When tetragonal Cd4MgS5 (I-4) is calculated with r2SCAN+rVV10 and r2SCAN, the electron Fröhlich coupling constant is 0.643, the electron polaron stabilization energy is 25 meV, the electron polaron mass is 0.21 m₀, the Fröhlich α (holes) is 1.45, the stabilisation energy of the hole polaron is 56 meV and the polaron-renormalized hole effective mass is 1.3 m₀.
When trigonal Ag3Rh2Mg4 (P-3m1) is calculated with r2SCAN, the g(EF) is 0.30 per eV per atom.
When hexagonal Fe6Ge2B (P-62m) is calculated with r2SCAN + spin-orbit coupling, the anisotropy field is 0.28 T, the magnetic hardness parameter √(K/(μ₀M_s²)) is 0.30, the theoretical limit of the magnetic energy product (BH)_max is 287 kJ/m³ and the magnetic polarization J (spin only) is 1.56 T.
When tetragonal In3Au4Ba2Sb (P-4m2) is calculated with r2SCAN, the EFG Vzz (Ba) is -1.84 ×10²¹ V/m², the Ba quadrupolar asymmetry parameter ηQ is 0.40, the magnitude of the Ba quadrupole coupling constant is 10.5 MHz, the frequency of the uppermost Ba NQR line is 5.39 MHz, the EFG Vzz (Sb) is -15.3 ×10²¹ V/m² and the Sb quadrupolar asymmetry parameter ηQ is 0.00.
We ran r2SCAN+rVV10 on triclinic Sn2CdF6 (P-1) and found that its NN Sn–F separation is 2.06 Å and its NN Cd–F separation is 2.26 Å.
When amorphous In47Sn30Zr23 oxide is calculated with r2SCAN+rVV10 (remark: a learned potential made the glass), the average BEC of In is 3.37 e, the average BEC of O is -2.25 e, the average BEC of Sn is 4.14 e and the average BEC of Zr is 5.01 e.
We ran r2SCAN on tetragonal AuCs4Se (I41/amd) and found that its ρλ along the worst axis is 217 ×10⁻¹⁶ Ω m².
When Sc5P3 (P63/mcm) is calculated with r2SCAN, the mean imaginary part of the interband dielectric function from 800 to 2500 nm is 25.
When Ca on Li's site in Li2CN2 (I4/mmm) is calculated with r2SCAN with HSE06 band edges, the (0/+) level relative to the valence band maximum is 4.06 eV, the (0/+) level's depth below the conduction band minimum is 0.83 eV, the (-/0) level relative to the valence band maximum is 4.34 eV and the (-/0) level's depth below the conduction band minimum is 0.56 eV.
When tetragonal Zn3Pt2Nb (P4/mmm) is calculated with TM, the V/N is 14.5 Å3/atom.
When tetragonal calcium nitride (Ca3N2) (I4/m) is calculated with r2SCAN (remark: the magnetic order is undecided), the maximum local magnetic moment is 0.07 Bohr magnetons, the saturation magnetisation μ_0M_s is 0.02 T and the magnitude of the spin polarisation of the Fermi-level density of states is 37 %.
We ran r2SCAN+rVV10 on monoclinic GdCBr (C2/m) and found that its shear modulus is 17.0 GPa, its E-modulus is 43.5 GPa, its Poisson's coefficient ν is 0.28, its density is 6.23 g/cm^3, its bulk modulus is 30.6 GPa and its universal anisotropy index (5G_V/GR + KV/KR − 6) is 2.1.
When BaSr7Ti8O24 (Pm-3m) is calculated with r2SCAN, the distance to the convex hull is 3 meV per atom, the cohesion energy is 6.45 eV/atom and the density is 5.24 g/cm^3.
We ran r2SCAN on the (10-1) surface of Li2SeO4·H2O (P21) (ending in H over H, half a plane of O and LiO) and found that its shift of the outer H atoms toward the vacuum, relative to the slab midplane is -0.31 Å.
When n-type conduction in orthorhombic KRbS (Pnma) is calculated with HSE06 + spin-orbit coupling, the maximum power factor per unit relaxation time (PF/τ) at 600 K is 6.4 ×10¹⁰ W/(m K² s) and the maximum power factor per unit relaxation time (PF/τ) at 900 K is 11 ×10¹⁰ W/(m K² s).
We ran r2SCAN+U on trigonal CsFe3Se2O6F6 (P-3m1) and found that its distance to the convex hull is 0.0 meV per atom and its density is 4.03 g/cm^3.